Calculated properties

CdSnAs2(110)/AgInSe2(110) heterojunction / r2SCAN+rVV10 (remark: not checked against measurements) / valence offset (film less substrate) 0.30 eV / conduction offset (film less substrate) -0.03 eV
LuVO4(100)/Ca2GeO4(101) heterojunction / r2SCAN+rVV10 with HSE06 band edges / valence offset (film less substrate) -0.44 eV / conduction offset (film less substrate) -1.47 eV
Rb2O(111)/SiO2(101) [P41212] heterojunction / r2SCAN+rVV10 with HSE06 band edges / valence offset (film less substrate) 2.95 eV / conduction offset (film less substrate) -1.86 eV
Rh2O3(010)/Ca3V2O8(100) heterojunction / r2SCAN+rVV10 with HSE06 band edges / valence offset (film less substrate) 1.29 eV / conduction offset (film less substrate) -1.15 eV
MgF2(100)/Ca3SnO(110) heterojunction / r2SCAN+rVV10 with HSE06 band edges / valence offset (film less substrate) -8.77 eV / conduction offset (film less substrate) 0.616 eV
Fm-3m Cs2PbCl6(110) on R3m GeTe(11-20) / r2SCAN+rVV10 with HSE06 band edges / valence offset (film less substrate) -2.79 eV / conduction offset (film less substrate) -1.08 eV
ZnSe(110)/AlP(110) heterojunction / r2SCAN+rVV10 with HSE06 band edges / valence offset (film less substrate) 0.03 eV
monoclinic Al2O3(100)/KAuO2(010) heterojunction / r2SCAN+rVV10 with HSE06 band edges / valence offset (film less substrate) -3.34 eV / conduction offset (film less substrate) 0.40 eV
BaMg2Sb2(0001)/Sb2Se3(100) heterojunction / r2SCAN+rVV10 with HSE06 band edges / valence offset (film less substrate) 1.27 eV / conduction offset (film less substrate) 1.09 eV
F-43m GaP(110) on F-43m ZrCoBi(110) / r2SCAN+rVV10 with HSE06 band edges / valence offset (film less substrate) -0.213 eV / conduction offset (film less substrate) 0.705 eV
I23 Bi12SiO20(110) on Fd-3m Si(111) / r2SCAN+rVV10 with HSE06 band edges / valence offset (film less substrate) -1.81 eV
KErS2(0001)/SrF2(111) heterojunction / r2SCAN+rVV10 with HSE06 band edges (remark: 4f levels left out) / valence offset (film less substrate) 5.59 eV / conduction offset (film less substrate) -0.278 eV